First-principles data

compound, space group, method, density [g/cm³], energy above competing phases [meV/atom], cohesive energy [eV/atom], states at Fermi level [per eV per atom]
MgW2CoP4, P-6m2, r2SCAN+rVV10, 8.22, 17, 5.26, 0.14